First-principles data

Calculations on SbGa3P4 (R3m) with PBE+D3(BJ) yield a unit cell volume (hexagonal axes) of 541.1 Å³ and a number of atoms in the cell of 24. Calculations on HgSn2MgTe4 (P2/m) with r2SCAN yield a unit cell volume of 239.0 Å³, a number of formula units Z of 1 and a volume per atom of 29.88 Å³. With OFR2, we obtain for Ba2AuAl7 (P-4m2) a unit cell volume (Z = 1) of 227.9 Å³. With r2SCAN, we obtain for Ga4CdBaO8 (Imm2) a unit cell volume (28 atoms) of 383.0 Å³ and a volume per atom of 13.68 Å³. Calculations on MgCdS2 (Cm) with PBEsol yield a unit cell volume of 377.7 Å³ and a number of formula units Z of 4. Calculations on MoTa (Cmmm) with EAM (force field) yield a unit cell volume of 66.55 Å³ and a number of atoms in the cell of 4. With r2SCAN+U, we obtain for UTlKCl6 (P-31c) a unit cell volume of 636.8 Å³ and a number of atoms in the cell of 18. Calculations on Ru2Be17 (R-3m) with r2SCAN yield a unit cell volume (hexagonal axes) of 489.6 Å³, a number of atoms in the cell of 57 and a volume per atom of 8.590 Å³.